DFT results

- MgZr4O9 (C2/m): r²SCAN unit cell volume (56 atoms) 660.8 Å³
- MoNi (R-3m): LDA unit cell volume (hexagonal axes, Z = 3) 76.17 Å³
- La4RuZn3 (Pmm2): SevenNet-l3i5 (machine-learned potential) unit cell volume (8 atoms) 213.3 Å³, volume per atom 26.66 Å³
- CsK2RbN2O16Br2 (C222): vdW-DF unit cell volume 828.7 Å³, number of atoms in the cell 48, volume per atom 17.26 Å³
- AlHS (P3m1): HSE06+D3 unit cell volume (Z = 1) 53.94 Å³, volume per atom 17.98 Å³
- Sr7CuPd8F48 (P-1): HSE06 unit cell volume (64 atoms) 1035 Å³
- Mo3As (I-42m): r²SCAN unit cell volume 491.5 Å³, number of atoms in the cell 32
- Al4CS2O2 (Cmc21): LDA unit cell volume 576.4 Å³, number of formula units Z 4
- Hf2MoSb (P4/mmm): PBEsol unit cell volume 77.24 Å³, number of atoms in the cell 4, volume per atom 19.31 Å³
- In8PAs7 (Pm): PET-OMAD-S (machine-learned potential) unit cell volume 446.3 Å³, number of atoms in the cell 16
- BaPbZrNbO6 (P4mm): PBE unit cell volume 144.0 Å³, number of atoms in the cell 10
- Ag2Al7 (P-31m): r²SCAN unit cell volume (9 atoms) 146.2 Å³